Simulation summary

| Compound | Space group | Case | observed | Method | Result |
|---|---|---|---|---|---|
| Lu3Sb5O12 | I-43m | - | - | r2SCANh | calculated Eg (direct) 4.27 eV; calculated band gap including spin-orbit coupling 4.24 eV; density 7.30 g/cm3; energy above the convex hull of competing phases -35 meV atom⁻¹ |
| antiperovskite TlY3C | - | In atom occupying a Tl lattice site, 1 of 8 replaced | - | PBEsol | cell parameter a 4.862 Å; ⟨dNN⟩ (dopant site, 12-fold coordination) 3.438 Å; relative change in volume per atom 0.050 % |
| Na2PdH3 | Fmm2 | - | - | HSE06 | total magnetic moment per atom 0.00 Bohr magnetons per atom |
| filled skutterudite Fe4BaAs12 | - | - | band gap = 0 eV (filled skutterudite, a metal, no gap) | r²SCAN | calculated energy band gap 0.00 eV |
| wurtzite mercury sulfide | - | - | - | PBE+D3(BJ) | lowest q = 0 optical phonon frequency ν_opt (minus sign if imaginary) 21.44 cm-1 |
| ZrHfSe2Te2 | #10 | two-dimensional structure, 2-layer slab | - | r2SCAN+D3(BJ) | cleavage energy Ecl 0.35 J/m² |
| InPS4 | #82 | biaxially strained by -0.75% in the (100) plane | - | r²SCAN | static dielectric constant 8.5 |
| In3Ni2Li3 | #122 | - | - | r²SCAN | formation enthalpy -0.25 eV/atom |
| Ni2TlGe2 | I4/mmm | - | - | r2SCAN+rVV10 | total magnetic moment per atom 0.00 Bohr magnetons per atom |
| TbCrO4 | P21/c | bands: r2scan | - | constrained RPA (on r2SCAN's bands without spin) | partially screened Coulomb interaction U of the frontier d bands (cRPA) 3.5 eV; constrained-RPA Hund's rule coupling in the frontier d manifold 0.39 eV; U_cRPA/W for the frontier d states 5.51; energy cost of moving an electron between two ions divided by the hopping broadening of its orbitals 4.78 |
| lanthanum dialuminide | #191 | - | - | r²SCAN | average volume per atom 25.7 A^3/atom |
| hexagonal lanthanum oxysulfide | #164 | - | - | PBEsol | calculated energy band gap 2.97 eV |